1. SOCl2 (space group P21/m): HSE06+D3(BJ) average volume per atom 25 Å³ per atom
2. BiPd8Sb2 (space group P-1, triclinic): DFT-r2SCAN principal EFG component Vzz at the Bi site 40.5 ×10²¹ V/m², Bi quadrupolar asymmetry parameter ηQ 0.91, magnitude of CQ(Bi) 413 MHz, highest nuclear quadrupole resonance frequency of bismuth 64.0 MHz, principal EFG component Vzz at the Sb site -9.67 ×10²¹ V/m², Sb quadrupolar asymmetry parameter ηQ 0.65
3. MgBaPF (space group P4/nmm, tetragonal), 600 K: DFT-r2SCAN third-order anharmonic force in classically sampled thermal configurations as a percent of the harmonic force 27, % of heat-carrying phonon scattering from 4ph processes 13, percentage of lattice thermal conductivity from wave-like tunnelling 6
4. Pd2Ti (space group I4/mmm, tetragonal), +3% [100] uniaxial strain: DFT (LDA) lowest q = 0 optical phonon frequency ν_opt (minus sign if imaginary) 141.2 cm^-1
5. CrNb (space group Pm-3m, cubic): DFT-r2SCAN reflectivity (450 nm) 59 %, reflectivity (550 nm) 58 %, reflectivity (633 nm) 56 %, reflectivity (650 nm) 56 %
6. Mg2Ge0.943C0.057 (space group Fm-3m, cubic), random solid solution: DFT-r2SCAN average volume per atom 21 Å³ per atom
7. AuVHf2N (space group P4/mmm, tetragonal): DFT-r2SCAN principal EFG component Vzz at the V site -8.45 ×10²¹ V/m², V quadrupolar asymmetry parameter ηQ 0.00
8. MnPd5Pt3 (space group P31m): DFT-r2SCAN largest local moment 4.17 Bohr magnetons, magnetisation μ0M 0.52 T, Fermi-level spin polarization magnitude 2 %, FM stabilisation energy against the most favourable competing order 24 meV per magnetic atom
9. ZrScCS (space group P-3m1, trigonal): DFT-r2SCAN reflectivity (450 nm) 37 %, reflectivity (550 nm) 34 %, reflectivity (633 nm) 36 %, reflectivity (650 nm) 35 %
10. CdCu2GeSeS3 (space group Cm, monoclinic), electron carriers: r2SCAN + SOC (remark: The undoped crystal's own electrons and holes change the coefficient by 10 μV/K or more up to 10¹⁸ per cm³ at 900 K, and the second set's often at heavier doping and lower temperature too. Those values hang on the gap, and on giving electrons and holes the same relaxation time. r2SCAN usually makes a gap too narrow. HSE06 gives these bands a gap of 1.40 eV) thermopower at 300 K for a doping level of 1e+18 cm⁻³ -231 μV/K, thermopower at 300 K for a doping level of 1e+19 cm⁻³ -84 μV/K, thermopower at 300 K for a doping level of 1e+20 cm⁻³ -29 μV/K
11. amorphous Hf0.6Ga0.4O1.1N0.47/4H-SiC stack: r2SCAN with hybrid band edges (remark: a learned potential made the glass) VBO (hole barrier) 0.991 eV
12. Mn2PbBr6 (space group C2/m, monoclinic), 2D form, 1L nanosheet: r2SCAN+D3(BJ) cleaving energy 0.2 J/m^2
13. (100) cubic perovskite TaSrO3 surface: DFT-r2SCAN surface energy per unit area 1.2 J/m^2
14. monolayer MoO3 stacked on monolayer phosphorene: r2SCAN+rVV10 (remark: unreliable, as it has next to no gap) areal binding energy 14.5 meV/Å², interlayer distance d 3.01 angstrom
15. PaHTeSe (space group R3m, rhombohedral): r2SCAN+rVV10 calculated minimum direct band gap 1.37 eV, calculated band gap with SOC 0.83 eV
16. TiNiBi2O6 (space group P21/c, monoclinic): r2SCAN+U principal EFG component Vzz at the Bi site -13.6 ×10²¹ V/m², Bi quadrupolar asymmetry parameter ηQ 0.29, magnitude of CQ(Bi) 139 MHz, highest nuclear quadrupole resonance frequency of bismuth 23.0 MHz, principal EFG component Vzz at the Ni site -0.92 ×10²¹ V/m², Ni quadrupolar asymmetry parameter ηQ 0.32
17. AlAg3 (space group Cmmm, orthorhombic), in the Zn3Al lattice: DFT-HSE06 (remark: doubtful: it relaxed to a cell whose proportions differ from the given one's by over 8%; without LO-TO splitting) ω_max(Γ) 239 cm^-1
18. Tc2RaO8 (space group C2/m, monoclinic): DFT-r2SCAN effective mass of holes at 3° to the a-axis 1.7 m_e, valence-band hole effective mass at an angle of 3° to the reciprocal axis c* 4.6 m_e, hole effective mass along the b axis 32 m_e
19. Cd(0001) on Li3PO4(010) (lithiophosphate structure): r2SCAN+rVV10 with HSE06 band edges electron barrier height 4.19 eV
20. La2SrGeN (space group P4/mmm, tetragonal): r2SCAN+rVV10 reflectivity (450 nm) 45 %, reflectivity (550 nm) 38 %, reflectivity (633 nm) 39 %, reflectivity (650 nm) 38 %
21. PtRh4V3 (space group Pmma, orthorhombic): DFT-r2SCAN electronic density of states at the Fermi level N(EF) 0.60 per eV per atom
22. GaCa2BaO4F (space group I4/mcm, tetragonal), -3% (001) biaxial strain, out-of-plane dimension fixed: DFT-PBEsol calculated minimum vertical band gap 4.646 eV
23. GaRuNiMg (space group Pmmm, orthorhombic): DFT-r2SCAN mean Bader effective charge QB of Mg 1.59 e, mean Bader effective charge QB of Ni -0.63 e, mean Bader effective charge QB of Ru -1.10 e, mean Bader effective charge QB of Ga 0.15 e
24. WNiCs2S4 (space group Fddd, orthorhombic): r2SCAN+rVV10 magnitude of CQ(S) 4.94 MHz, highest nuclear quadrupole resonance frequency of sulfur 2.57 MHz
25. TbKS2 (space group R-3m, rhombohedral), 600 K: r2SCAN+rVV10 κL ∥ a (within one 100 nm grain) 2.4 W/mK, κL ∥ b (within one 100 nm grain) 2.4 W/mK, phonon thermal conductivity in the c direction inside one 100 nm grain 0.97 W/mK
26. YLiSeS (space group R3m, rhombohedral): DFT-r2SCAN constant-volume specific heat capacity at 298 K 0.453 J g⁻¹ K⁻¹
27. Au2Sc4O (space group I4/mmm, tetragonal): DFT-r2SCAN volume-normalized absorption cross section of a small nanosphere in water (400–700 nm) 19 μm²/μm³, volume-normalized absorption cross section of a small nanosphere in water (700–1350 nm) 6.9 μm²/μm³
28. AgAs2O6 (space group C2/c, monoclinic): DFT-r2SCAN avg. spin mag. moment per Ag (own + induced) 1 Bohr magnetons
29. La2GeO4Se (space group Pbcm, orthorhombic): DFT-r2SCAN distance to the convex hull 0.0 meV atom⁻¹, cohesive energy 6.07 eV per atom, crystal density 6.06 g/cm^3
30. Ba3IrC3N3 (space group P63/m, hexagonal), C-site vacancy: r2SCAN with HSE06 band edges unpaired-spin count for q = +1 1, unpaired-spin count for q = 0 0.00, unpaired-spin count for q = -1 1, unpaired-spin count for q = -2 0.00
31. Ti4GeC2Sb (space group P-6m2, hexagonal): DFT-r2SCAN formation energy from the elements -0.8 eV per atom
32. trigonal GeSb4Te7, Co in an interstitial position: the study of a defect (r2SCAN+rVV10, against HSE06's band edges) defect formation energy at mid-gap under the most favorable growth conditions 1.65 eV, midgap interstitial formation energy E_form relative to the elemental phase 1.20 eV